First-principles data

| Formula | Space group | Method | Result |
|---|---|---|---|
| magnesium iron hydride | Fm-3m | DFT (r2SCAN) | calculated band-gap energy 2.5 eV |
| Zn2InGa9 | I41/amd | DFT (r2SCAN) | optical dielectric constant (real part, 633 nm) -47; ε2 at 633 nm 31 |
| Bi2Se3O10 (100)/PtS (112) heterojunction | - | r2SCAN+rVV10 with HSE06 band edges | valence band step from the substrate to the film -2.42 eV |
| Zn2Ni3As | R-3m | DFT (PBEsol) | C44 63.26 GPa; direction-averaged Drude plasma frequency 4.696 eV; ħω_p,ab 3.450 eV; c-axis unscreened plasma energy 6.508 eV; directionally averaged resistivity–mean free path product 10.22 10⁻¹⁶ Ω m²; (ρλ)_ab 15.63 10⁻¹⁶ Ω m² |